According to r2SCAN meta-GGA, orthorhombic Zr3O3N2 (space group Cmcm) has a rms displacement along one axis (N, 0 K) of 5.0 pm, a rms displacement along one axis (N, 300 K) of 6.5 pm, a rms displacement along one axis (O, 0 K) of 5.8 pm, a rms displacement along one axis (O, 300 K) of 8.4 pm, a rms displacement along one axis (Zr, 0 K) of 3.2 pm and a rms displacement along one axis (Zr, 300 K) of 5.7 pm.
According to r2SCAN meta-GGA, alpha-strontium metasilicate (space group C2/c) has a rms displacement along one axis (O, 0 K) of 5.9 pm, a rms displacement along one axis (O, 300 K) of 9.4 pm, a rms displacement along one axis (Si, 0 K) of 4.2 pm, a rms displacement along one axis (Si, 300 K) of 7.1 pm, a rms displacement along one axis (Sr, 0 K) of 4.0 pm and a rms displacement along one axis (Sr, 300 K) of 8.2 pm.
At the r2SCAN meta-GGA level, 1T-zirconium diselenide (space group P-3m1) shows a rms displacement along one axis (Se, 0 K) of 4.2 pm, a rms displacement along one axis (Se, 300 K) of 9.7 pm, a rms displacement along one axis (Zr, 0 K) of 4.2 pm and a rms displacement along one axis (Zr, 300 K) of 10.5 pm.
According to r2SCAN meta-GGA, orthorhombic BaSi6ON8 (space group Imm2) has a rms displacement along one axis (Ba, 0 K) of 4.2 pm and a rms displacement along one axis (Ba, 300 K) of 10.5 pm.
According to r2SCAN meta-GGA, InGa3O6 (space group Cm) has a rms displacement along one axis (O, 0 K) of 5.5 pm, a rms displacement along one axis (O, 300 K) of 8.5 pm, a rms displacement along one axis (Ga, 0 K) of 3.9 pm, a rms displacement along one axis (Ga, 300 K) of 7.8 pm, a rms displacement along one axis (In, 0 K) of 3.3 pm and a rms displacement along one axis (In, 300 K) of 6.8 pm.
At the r2SCAN meta-GGA level, rhombohedral Sr3YIrO6 (space group R-3c) shows a rms displacement along one axis (O, 0 K) of 5.7 pm, a rms displacement along one axis (O, 300 K) of 8.3 pm, a rms displacement along one axis (Sr, 0 K) of 3.8 pm, a rms displacement along one axis (Sr, 300 K) of 7.6 pm, a rms displacement along one axis (Y, 0 K) of 3.4 pm and a rms displacement along one axis (Y, 300 K) of 6.5 pm.
According to r2SCAN meta-GGA, rhombohedral barium titanate has a rms displacement along one axis (O, 0 K) of 5.6 pm, a rms displacement along one axis (O, 300 K) of 7.8 pm, a rms displacement along one axis (Ti, 0 K) of 3.8 pm, a rms displacement along one axis (Ti, 300 K) of 6.2 pm, a rms displacement along one axis (Ba, 0 K) of 3.4 pm and a rms displacement along one axis (Ba, 300 K) of 7.0 pm.